Calculated properties

Crystal	Symmetry	Functional	Splitting between the top valence band and the next same-spin band [eV]
K₄NaCu₃F₁₂	Im3̄m	r2SCAN meta-GGA	0.00